Ti6O (P-31c) by r2SCAN => bulk modulus 141 GPa
hcp Re (P63/mmc) by r2SCAN => bulk modulus 388 GPa [measured: bulk modulus 372 GPa (hcp)]